DFT results

crystal; symmetry; functional; result; experiment
Ti5Ru6Zn; Immm; DFT (r2SCAN); "formation energy relative to the convex hull 0.0 meV atom⁻¹; cohesive energy of the solid 5.94 eV/atom; electronic density of states at the Fermi level N(EF) 0.49 per eV per atom; Sommerfeld constant without mass enhancement 14.0 mJ/(mol K²); density ρ 8.88 g/cm^3"; -
LaMgAgGe2; I-4m2; DFT (r2SCAN); "formation energy relative to the convex hull 4 meV atom⁻¹; cohesive energy of the solid 3.83 eV/atom; electronic density of states at the Fermi level N(EF) 0.57 per eV per atom; Sommerfeld constant without mass enhancement 6.80 mJ/(mol K²); density ρ 6.43 g/cm^3"; -
platinum vanadium selenide (PtV2Se6); C2/m; r2SCAN+rVV10; "formation energy relative to the convex hull 89 meV atom⁻¹; cohesive energy of the solid 4.21 eV/atom; electronic density of states at the Fermi level N(EF) 0.21 per eV per atom; Sommerfeld constant without mass enhancement 4.32 mJ/(mol K²); density ρ 7.01 g/cm^3; energy of formation including the spin-orbit interaction -0.623 eV/atom"; -
intermetallic Sc2AuAl3; Pmm2; DFT (r2SCAN); "formation energy relative to the convex hull 43 meV atom⁻¹; cohesive energy of the solid 4.34 eV/atom; electronic density of states at the Fermi level N(EF) 0.56 per eV per atom; Sommerfeld constant without mass enhancement 7.92 mJ/(mol K²); density ρ 5.53 g/cm^3; energy of formation including the spin-orbit interaction -0.647 eV/atom"; -
Fe4SrAs12 skutterudite; -; DFT (r2SCAN); "formation energy relative to the convex hull 7 meV atom⁻¹; cohesive energy of the solid 3.49 eV/atom; electronic density of states at the Fermi level N(EF) 0.10 per eV per atom; Sommerfeld constant without mass enhancement 3.9 mJ/(mol K²); density ρ 6.92 g/cm^3"; Sommerfeld coefficient = 58 mJ/(mol K²) (filled skutterudite)
intermetallic Sc6Ir5; Immm; DFT (r2SCAN); "formation energy relative to the convex hull 7 meV atom⁻¹; cohesive energy of the solid 6.48 eV/atom; electronic density of states at the Fermi level N(EF) 0.44 per eV per atom; Sommerfeld constant without mass enhancement 11.4 mJ/(mol K²); density ρ 10.41 g/cm^3; energy of formation including the spin-orbit interaction -1.024 eV/atom"; -
intermetallic La2Pt4CuGa3; P-4m2; DFT (r2SCAN); "formation energy relative to the convex hull 14 meV atom⁻¹; cohesive energy of the solid 5.28 eV/atom; electronic density of states at the Fermi level N(EF) 0.45 per eV per atom; Sommerfeld constant without mass enhancement 10.6 mJ/(mol K²); density ρ 11.56 g/cm^3; energy of formation including the spin-orbit interaction -0.960 eV/atom"; -
scandium osmium boride (ScOs3B4); Cmcm; DFT (r2SCAN); "formation energy relative to the convex hull 27 meV atom⁻¹; cohesive energy of the solid 7.14 eV/atom; electronic density of states at the Fermi level N(EF) 0.20 per eV per atom; Sommerfeld constant without mass enhancement 3.68 mJ/(mol K²); density ρ 12.82 g/cm^3; energy of formation including the spin-orbit interaction -0.479 eV/atom"; -
intermetallic WZn7; Fm-3m; DFT (r2SCAN); "formation energy relative to the convex hull 60 meV atom⁻¹; cohesive energy of the solid 2.22 eV/atom; electronic density of states at the Fermi level N(EF) 0.24 per eV per atom; Sommerfeld constant without mass enhancement 4.56 mJ/(mol K²); density ρ 9.34 g/cm^3; energy of formation including the spin-orbit interaction 0.066 eV/atom"; -
cesium manganese hydride (Cs3MnH6); Fm-3m; DFT (r2SCAN); "formation energy relative to the convex hull 49 meV atom⁻¹; cohesive energy of the solid 2.12 eV/atom; electronic density of states at the Fermi level N(EF) 0.22 per eV per atom; Sommerfeld constant without mass enhancement 5.2 mJ/(mol K²); density ρ 3.81 g/cm^3"; -
scandium zinc silicide (Sc2ZnSi2); C2/m; DFT (r2SCAN); "formation energy relative to the convex hull 40 meV atom⁻¹; cohesive energy of the solid 4.44 eV/atom; electronic density of states at the Fermi level N(EF) 0.50 per eV per atom; Sommerfeld constant without mass enhancement 5.85 mJ/(mol K²); density ρ 4.10 g/cm^3"; -
intermetallic La5YIn3; P6_3/mcm; DFT (r2SCAN); "formation energy relative to the convex hull 18 meV atom⁻¹; cohesive energy of the solid 3.92 eV/atom; electronic density of states at the Fermi level N(EF) 1.02 per eV per atom; Sommerfeld constant without mass enhancement 21.69 mJ/(mol K²); density ρ 6.45 g/cm^3"; -